Computed values

r²SCAN+rVV10 with HSE06 band edges predicts that magnesium on the copper site (Mg_Cu) in SnMgCu2Te4 (space group I-42m, no. 121) has a trap level Et − Ev (1+/0) of 0.90 eV and a trap depth Ec − Et (1+/0) of 0.03 eV.